Simulation summary

Compound; System; Method; Remark; Result
4H-SiC; Ti-for-Si substitution complexed with a Be-for-Si substitution; DFT-HSE06; -; "pairing energy for Be(Si)⁰ + Ti(Si)⁰ ⇌ (Be(Si)–Ti(Si))⁰ (positive if bound) 0.22 eV; pairing energy for Be(Si)⁻ + Ti(Si)⁰ ⇌ (Be(Si)–Ti(Si))⁻ (positive if bound) 0.14 eV; pairing energy for Be(Si)²⁻ + Ti(Si)⁰ ⇌ (Be(Si)–Ti(Si))²⁻ (positive if bound) 0.22 eV"
baddeleyite (ZrO2); Sc-for-Zr substitution complexed with a Mg-for-Zr substitution; PBE0; "the host may rearrange around Mg_Zr–Sc_Zr(0); the host may rearrange around Mg_Zr(+1)"; pairing energy for Mg(Zr)⁺ + Sc(Zr)⁻ ⇌ (Mg(Zr)–Sc(Zr))⁰ (positive if bound) 0.79 eV
diamond-cubic Ge; F in an interstitial position complexed with substitutional Sn; DFT-r2SCAN; -; "pairing energy for Sn(Ge)⁰ + F(i)⁺ ⇌ (Sn(Ge)–F(i))⁺ (positive if bound) 0.02 eV; pairing energy for Sn(Ge)⁰ + F(i)⁻ ⇌ (Sn(Ge)–F(i))⁻ (positive if bound) 0.12 eV"
alpha-Al2O3; C-for-O substitution complexed with a C-for-O substitution; DFT-HSE06; a level of C_O–C_O may be missing; "pairing energy for C(O)⁰ + C(O)²⁺ ⇌ (C(O)–C(O))²⁺ (positive if bound) 5.72 eV; pairing energy for C(O)⁰ + C(O)⁺ ⇌ (C(O)–C(O))⁺ (positive if bound) 4.99 eV; pairing energy for C(O)⁰ + C(O)⁰ ⇌ (C(O)–C(O))⁰ (positive if bound) 3.69 eV; pairing energy for C(O)⁻ + C(O)⁰ ⇌ (C(O)–C(O))⁻ (positive if bound) 2.65 eV; pairing energy for C(O)⁻ + C(O)⁻ ⇌ (C(O)–C(O))²⁻ (positive if bound) 1.11 eV"